Q: What does DFT (r2SCAN) give for Sc6Sb2AsSe3 (C2/m)?
A: The E_hull is 37 meV/atom, the atomization energy per atom is 4.86 eV/atom, the total DOS at the Fermi energy is 0.42 per eV per atom, the Sommerfeld constant without mass enhancement is 12.0 mJ/(mol K²), the mass per unit volume is 5.16 g cm⁻³ and the formation energy E_f calculated with spin–orbit coupling (SOC) is -1.548 eV/atom.

Q: What does DFT (r2SCAN) give for PtCuZnAl (F-43m)?
A: The E_hull is 55 meV/atom, the atomization energy per atom is 4.21 eV/atom, the total DOS at the Fermi energy is 0.26 per eV per atom, the Sommerfeld constant without mass enhancement is 2.48 mJ/(mol K²), the mass per unit volume is 10.74 g cm⁻³ and the formation energy E_f calculated with spin–orbit coupling (SOC) is -0.542 eV/atom.

Q: What does DFT (r2SCAN) give for SrNi2IrGa4 (R-3m)?
A: The E_hull is 101 meV/atom, the atomization energy per atom is 4.13 eV/atom, the total DOS at the Fermi energy is 0.44 per eV per atom, the Sommerfeld constant without mass enhancement is 8.40 mJ/(mol K²), the mass per unit volume is 8.14 g cm⁻³ and the formation energy E_f calculated with spin–orbit coupling (SOC) is -0.428 eV/atom.

Q: What does DFT (r2SCAN) give for La2Zn (C2/m)?
A: The E_hull is 57 meV/atom, the atomization energy per atom is 3.30 eV/atom, the total DOS at the Fermi energy is 0.92 per eV per atom, the Sommerfeld constant without mass enhancement is 6.54 mJ/(mol K²) and the mass per unit volume is 6.32 g cm⁻³.

Q: What does DFT (r2SCAN) give for La3Rh2Pd2Ge4 (Immm)?
A: The E_hull is 0.0 meV/atom, the atomization energy per atom is 5.23 eV/atom, the total DOS at the Fermi energy is 0.59 per eV per atom, the Sommerfeld constant without mass enhancement is 15.2 mJ/(mol K²) and the mass per unit volume is 8.15 g cm⁻³.

Task: estimate the DFT (r2SCAN) result for TaWB2 (Amm2).
Answer: E_hull 0.0 meV/atom, atomization energy per atom 7.72 eV/atom, total DOS at the Fermi energy 0.33 per eV per atom, Sommerfeld constant without mass enhancement 3.08 mJ/(mol K²), mass per unit volume 14.91 g cm⁻³ and formation energy E_f calculated with spin–orbit coupling (SOC) -0.635 eV/atom

Task: estimate the DFT (r2SCAN) result for Zr5Co4 (C2/m).
Answer: E_hull 153 meV/atom, atomization energy per atom 5.39 eV/atom, total DOS at the Fermi energy 1.02 per eV per atom, Sommerfeld constant without mass enhancement 21.69 mJ/(mol K²) and mass per unit volume 7.48 g cm⁻³

Task: estimate the DFT (r2SCAN) result for Ba2Sr3Pd2 (C2/m).
Answer: E_hull 33 meV/atom, atomization energy per atom 2.90 eV/atom, total DOS at the Fermi energy 0.56 per eV per atom, Sommerfeld constant without mass enhancement 9.17 mJ/(mol K²) and mass per unit volume 4.39 g cm⁻³